DFT results

MoWSe$_2$Te$_2$ (space group Cm, #8) by rev-vdW-DF2 → conventional cell volume 553.5 Å³, number of formula units Z 4
B4PAs2Sb (space group Pmm2) by MS1 → cell volume 113.8 Å³, number of atoms in the cell 8